Simulation summary

cubic MoBaO<sub>3</sub> was studied in GGA-PBEsol, where its unit cell volume equals 64.46 Å³ and its number of formula units Z equals 1.

Within r²SCAN, Al<sub>4</sub>GaCo<sub>4</sub>Fe<sub>4</sub>Si<sub>3</sub> (P-43m) is found to have a unit-cell volume of 172.8 Å³ and a number of atoms in the cell of 16.

Within r²SCAN+rVV10, MoO3 (Cm) is found to have a unit cell volume (8 atoms) of 125.8 Å³ and a volume per atom of 15.73 Å³.

CdBaLi<sub>8</sub> (R3m) was studied in r²SCAN+rVV10, where its unit cell volume (hexagonal axes, 30 atoms) equals 761.4 Å³.

Within mBEEF, ordered Ga<sub>0.75</sub>Al<sub>0.25</sub>As (Amm2) is found to have a conventional cell volume (16 atoms) of 367.8 Å³ and a volume per atom of 22.99 Å³.

Within GGA-PBEsol, InPdHfMg (F-43m) is found to have a cell volume V of 298.1 Å³ and a number of formula units Z of 4.

MgLaCuP2 (P3m1) was studied in PET-OMAD-S (machine-learned potential), where its unit cell volume equals 99.59 Å³, its number of formula units Z equals 1 and its volume per atom equals 19.92 Å³.

Within GGA-PBE, ordered Hf<sub>0.2</sub>Zr<sub>0.8</sub>O<sub>2</sub> (R-3m) is found to have a volume of the conventional unit cell (hexagonal axes) of 500.1 Å³, a number of atoms in the cell of 45 and a volume per atom of 11.11 Å³.

Within GGA-PBEsol, In2O3 (Pbcn) is found to have a volume of the conventional unit cell of 247.6 Å³ and a number of atoms in the cell of 20.

Within PET-OMAD-S (machine-learned potential), ordered Mg<sub>0.5</sub>Zn<sub>0.5</sub>O (P-4m2) is found to have a cell volume (4 atoms) of 47.47 Å³.

PdRb<sub>2</sub>Br<sub>2</sub>ClI (Amm2) was studied in LAK, where its cell volume V (Z = 2) equals 530.0 Å³ and its volume per atom equals 37.86 Å³.

Within PET-OMat-S (machine-learned potential), TaNbWC3 (P-62m) is found to have a volume of the unit cell (Z = 2) of 142.9 Å³.

In<sub>2</sub>Al<sub>2</sub>PAsSb<sub>2</sub> (Cm) was studied in MACE-MPA-0 (machine-learned potential), where its cell volume equals 455.9 Å³ and its number of formula units Z equals 2.

UAl3 (Pm-3m) was studied in PBE+D3, where its unit cell volume (4 atoms) equals 75.16 Å³.

Bi<sub>2</sub>Ca<sub>4</sub>O (I4/mmm) was studied in GGA-PBEsol, where its unit-cell volume equals 360.5 Å³, its number of formula units Z equals 2 and its volume per atom equals 25.75 Å³.

BaRbCl<sub>3</sub> (Pnma) was studied in GGA-PBE, where its cell volume V equals 693.8 Å³ and its number of atoms in the cell equals 20.

Within r²SCAN, Hf2TaSi2 (P4/mbm) is found to have a cell volume V (Z = 2) of 171.0 Å³.

ordered HgS<sub>0.5</sub>Se<sub>0.25</sub>Te<sub>0.25</sub> (P-4m2) was studied in DFT-LDA, where its unit cell volume equals 222.2 Å³ and its number of atoms in the cell equals 8.

ScMnCo4 (F-43m) was studied in r²SCAN, where its volume of the conventional unit cell (24 atoms) equals 310.4 Å³ and its volume per atom equals 12.94 Å³.

Within r²SCAN, AuSrSi (P-6m2) is found to have a conventional cell volume (Z = 1) of 73.59 Å³.

Ti3Co4 (I4/mmm) was studied in EAM (force field), where its cell volume V (14 atoms) equals 191.9 Å³.

CuAgBr<sub>2</sub> (P3m1) was studied in SevenNet-l3i5+D3(BJ) (machine-learned potential), where its unit cell volume equals 102.2 Å³, its number of atoms in the cell equals 4 and its volume per atom equals 25.55 Å³.

Within GGA-PBEsol, CaGeS<sub>2</sub> (R-3m) is found to have a volume of the conventional unit cell (hexagonal axes) of 252.8 Å³, a number of atoms in the cell of 12 and a volume per atom of 21.06 Å³.

body-centered cubic molybdenum was studied in WC, where its unit cell volume (2 atoms) equals 31.01 Å³.